First-principles data

Ca3La4 in I4/mmm | r2SCAN | energy above the convex hull: 17 meV atom⁻¹ | cohesive energy (E_coh): 3.12 eV atom⁻¹ | density of states at the Fermi level: 1.04 per eV per atom | unrenormalised electronic heat capacity coefficient: 17.15 mJ/(mol K²) | crystal density: 3.95 g/cc
Y6Se2S3 in R-3m | r2SCAN | energy above the convex hull: 11 meV atom⁻¹ | cohesive energy (E_coh): 5.48 eV atom⁻¹ | density of states at the Fermi level: 0.51 per eV per atom | unrenormalised electronic heat capacity coefficient: 13.2 mJ/(mol K²) | crystal density: 5.05 g/cc
SrMgAuSi2 in I-4m2 | r2SCAN | energy above the convex hull: 47 meV atom⁻¹ | cohesive energy (E_coh): 3.78 eV atom⁻¹ | density of states at the Fermi level: 0.22 per eV per atom | unrenormalised electronic heat capacity coefficient: 2.60 mJ/(mol K²) | crystal density: 5.92 g/cc | SOC-corrected formation energy: -0.535 eV atom⁻¹
Ag5Se2F in Cm | r2SCAN | energy above the convex hull: 56 meV atom⁻¹ | cohesive energy (E_coh): 2.89 eV atom⁻¹ | density of states at the Fermi level: 0.17 per eV per atom | unrenormalised electronic heat capacity coefficient: 3.28 mJ/(mol K²) | crystal density: 7.89 g/cc